Crystal	Symmetry	Theory	Result
CCrV	Fdd2, No. 43	DFT (r2SCAN)	unit cell volume 498.7 Å³; number of atoms in the cell 48
Cu2O	Pn-3m	PBE+D3(BJ)	volume of the unit cell (Z = 2) 77.39 Å³
La4PdN	C2/c	DFT (r2SCAN)	unit cell volume (24 atoms) 663.4 Å³
alpha-vanadium oxysulfate	-	r²SCAN+U	volume of the conventional unit cell 159.0 Å³; number of formula units Z 2; volume per atom 11.36 Å³
HfNV<sub>2</sub>	P4/nmm, No. 129	MACE-MPA-0 (machine-learned potential)	unit cell volume 101.7 Å³; number of atoms in the cell 8
BrIK<sub>2</sub>	P4/mmm, No. 123	DFT (LDA)	conventional cell volume 145.9 Å³; number of formula units Z 1
AsCaO<sub>3</sub>	R-3, No. 148	DFT-PBEsol	cell volume V (hexagonal axes) 345.4 Å³; number of atoms in the cell 30; volume per atom 11.51 Å³
Cl<sub>3</sub>CuLi<sub>2</sub>	P-3m1, No. 164	DFT-PBEsol	volume of the unit cell 96.09 Å³; number of formula units Z 1